DFT results

compound  space group  theory  result
YAgSe2  P-421m  optB88-vdW  volume of the unit cell 198.6 Å³; number of formula units Z 2; volume per atom 24.83 Å³
ordered PbS$_{0.8}$Se$_{0.2}$  R$\bar{3}$m  PET-OMat-S (machine-learned potential)  unit cell volume (hexagonal axes) 828.9 Å³; number of atoms in the cell 30
V$_{3}$Te$_{4}$Se$_{2}$  C2/m  r2SCAN+rVV10  conventional cell volume (Z = 2) 439.9 Å³
PbEu2I6  R-3m  r2SCAN+rVV10  volume of the conventional unit cell (hexagonal axes, 27 atoms) 1165 Å³
GeSi$_{5}$C$_{6}$  P$\bar{4}$m2  DFT (PBEsol)  volume of the unit cell 127.0 Å³; number of atoms in the cell 12
Rb$_{4}$Ge(P$_{2}$Se$_{6}$)$_{2}$  Pca2$_{1}$  r2SCAN+D3  cell volume V 2512 Å³; number of atoms in the cell 84
Ta$_{3}$Ni$_{2}$Ga  C2/m  r2SCAN meta-GGA  volume of the unit cell 2267 Å³; number of formula units Z 26
Mg(OH)Cl  P21/m  rev-vdW-DF2  cell volume 113.0 Å³; number of formula units Z 2; volume per atom 14.12 Å³